First-principles data

1. SrSnS3 [Pnma], La on Sr's site: a hydrogen-like model (on r²SCAN's band mass) (remark: a hydrogen-like estimate) depth of the donor charge transition level from the CBM 0.03 eV, ionisation energy of the defect's deepest level with respect to the closer band edge 0.03 eV
2. Al2SiTe [I-42d], interstitial Co: r²SCAN, against HSE06's band edges depth of the donor charge transition level from the CBM 0.54 eV, acceptor level above the VBM 1.57 eV, ionisation energy of the defect's deepest level with respect to the closer band edge 0.54 eV
3. Ag3InSb2S6 [R3, No. 146], palladium-on-silver substitution: r²SCAN+rVV10, against HSE06's band edges depth of the donor charge transition level from the CBM 1.78 eV, acceptor level above the VBM 0.48 eV, ionisation energy of the defect's deepest level with respect to the closer band edge 0.48 eV, acceptor-related emission peak energy 1.41 eV, classical carrier capture barrier ΔE_b 3.08 eV
4. Be4PoTe3 [P-43m], interstitial H: r²SCAN, against HSE06's band edges depth of the donor charge transition level from the CBM 1.52 eV, ionisation energy of the defect's deepest level with respect to the closer band edge 0.72 eV, acceptor level above the VBM 0.72 eV, H⁺ interstitial formation energy at the valence band edge 1.51 eV
5. ordered W0.75Mo0.25S2 [P-6m2, No. 187], hydrogen interstitial: r²SCAN+rVV10, against HSE06's band edges depth of the donor charge transition level from the CBM 0.51 eV, acceptor level above the VBM 1.03 eV, ionisation energy of the defect's deepest level with respect to the closer band edge 0.51 eV, H⁺ interstitial formation energy at the valence band edge 1.47 eV
6. cubic perovskite strontium titanium oxide, cobalt interstitial: a hydrogen-like model (on r²SCAN's band mass) (remark: a hydrogen-like estimate) depth of the donor charge transition level from the CBM 0.00 eV
7. Sr2Zr7O16 [R-3, No. 148], sulfur interstitial: r²SCAN, against HSE06's band edges depth of the donor charge transition level from the CBM 3.29 eV, acceptor level above the VBM 3.08 eV, ionisation energy of the defect's deepest level with respect to the closer band edge 2.59 eV